DFT results

r2SCAN+rVV10 predicts that MgAl$_{2}$Se$_{4}$ (I-42m) has a G-modulus of 21.0 GPa, a Young's modulus of 54.1 GPa, a Poisson ratio (ν) of 0.29, a crystallographic density D$_{x}$ of 3.76 g/cm^3, a bulk modulus of 42.3 GPa and a universal anisotropy index A^U of 1.9.